Within PET-OMAD-S (machine-learned potential), Al4Sb3As (P-43m) is found to have a mean linear thermal expansivity at 300 K of 4.144 ppm/°C, a Grüneisen parameter at 300 K of 0.496, a Cp at 300 K of 181.44 J/(mol K) and a S at 298.15 K of 254.56 J/(mol K).
Within PET-OMAD-S (machine-learned potential), ThCr2Si2-type BaZn2P2 is found to have a lowest optical phonon frequency at Γ (imaginary shown as negative) of 77.51 cm-1, a mean linear thermal expansivity at 300 K of 17.84 ppm/°C, a Grüneisen parameter at 300 K of 1.645, a Cp at 300 K of 120.20 J/(mol K) and a S at 298.15 K of 176.20 J/(mol K).
Within PBEsol, intermetallic CuAl3 (Pm-3m) is found to have a lowest optical phonon frequency at Γ (imaginary shown as negative) of 114.3 cm-1, a mean linear thermal expansivity at 300 K of 20.92 ppm/°C, a Grüneisen parameter at 300 K of 2.426, a Cp at 300 K of 96.80 J/(mol K) and a S at 298.15 K of 124.48 J/(mol K).
intermetallic Li2RhAl (F-43m) was studied in PBEsol, where its lowest optical phonon frequency at Γ (imaginary shown as negative) equals 235.2 cm-1, its mean linear thermal expansivity at 300 K equals 13.33 ppm/°C, its Grüneisen parameter at 300 K equals 1.314, its Cp at 300 K equals 85.84 J/(mol K) and its S at 298.15 K equals 91.68 J/(mol K).